r2SCAN gives Ag2TeO4 (silver tellurate) [Fddd, no. 70] a plasma energy ħω_p of 0.42 eV, an rms Fermi velocity ⟨v_F²⟩^(1/2) of 1.78 ×10⁵ m/s, an interconnect figure of merit ρλ of 749 ×10⁻¹⁶ Ω m², a lowest Drude plasma frequency of 0.35 eV, a highest plasma frequency ωp in any direction of 0.49 eV and a product of resistivity and electron mean free path along the most favourable axis of 474 ×10⁻¹⁶ Ω m².

r2SCAN gives RhAu2Zn2 [Cmmm, no. 65] a plasma energy ħω_p of 5.80 eV, an rms Fermi velocity ⟨v_F²⟩^(1/2) of 9.19 ×10⁵ m/s, an interconnect figure of merit ρλ of 14.2 ×10⁻¹⁶ Ω m², a lowest Drude plasma frequency of 5.40 eV, a highest plasma frequency ωp in any direction of 6.11 eV and a product of resistivity and electron mean free path along the most favourable axis of 12.7 ×10⁻¹⁶ Ω m².

r2SCAN gives Fe2NiRh [Cmmm, no. 65] a plasma energy ħω_p of 5.92 eV, an rms Fermi velocity ⟨v_F²⟩^(1/2) of 4.70 ×10⁵ m/s, an interconnect figure of merit ρλ of 8.60 ×10⁻¹⁶ Ω m², a lowest Drude plasma frequency of 5.81 eV, a highest plasma frequency ωp in any direction of 6.11 eV and a product of resistivity and electron mean free path along the most favourable axis of 8.39 ×10⁻¹⁶ Ω m².

r2SCAN predicts that Zr4PtCu3 [Pmm2, no. 25] has a plasma energy ħω_p of 2.34 eV, an rms Fermi velocity ⟨v_F²⟩^(1/2) of 2.29 ×10⁵ m/s, an interconnect figure of merit ρλ of 23.5 ×10⁻¹⁶ Ω m², a lowest Drude plasma frequency of 1.51 eV, a highest plasma frequency ωp in any direction of 3.26 eV and a product of resistivity and electron mean free path along the most favourable axis of 13.0 ×10⁻¹⁶ Ω m².

r2SCAN predicts that Sr2Mg6Au3 [P-62m] has a plasma energy ħω_p of 4.54 eV, an rms Fermi velocity ⟨v_F²⟩^(1/2) of 6.30 ×10⁵ m/s, an interconnect figure of merit ρλ of 15.9 ×10⁻¹⁶ Ω m², a lowest Drude plasma frequency of 4.04 eV, a highest plasma frequency ωp in any direction of 5.42 eV and a product of resistivity and electron mean free path along the most favourable axis of 11.9 ×10⁻¹⁶ Ω m².

r2SCAN predicts that Ba2Pt5Cu5 [Pmmm] has a plasma energy ħω_p of 3.63 eV, an rms Fermi velocity ⟨v_F²⟩^(1/2) of 5.73 ×10⁵ m/s, an interconnect figure of merit ρλ of 22.4 ×10⁻¹⁶ Ω m², a lowest Drude plasma frequency of 3.30 eV, a highest plasma frequency ωp in any direction of 4.11 eV and a product of resistivity and electron mean free path along the most favourable axis of 19.8 ×10⁻¹⁶ Ω m².

r2SCAN predicts that La2CuIn3 [Pmm2, no. 25] has a plasma energy ħω_p of 3.33 eV, an rms Fermi velocity ⟨v_F²⟩^(1/2) of 4.38 ×10⁵ m/s, an interconnect figure of merit ρλ of 21.2 ×10⁻¹⁶ Ω m², a lowest Drude plasma frequency of 2.57 eV, a highest plasma frequency ωp in any direction of 4.34 eV and a product of resistivity and electron mean free path along the most favourable axis of 11.7 ×10⁻¹⁶ Ω m².

r2SCAN gives Ca2UPuN4 [P2/m, no. 10] a plasma energy ħω_p of 0.91 eV, an rms Fermi velocity ⟨v_F²⟩^(1/2) of 1.60 ×10⁵ m/s, an interconnect figure of merit ρλ of 108 ×10⁻¹⁶ Ω m², a lowest Drude plasma frequency of 0.85 eV, a highest plasma frequency ωp in any direction of 0.95 eV and a product of resistivity and electron mean free path along the most favourable axis of 77.9 ×10⁻¹⁶ Ω m².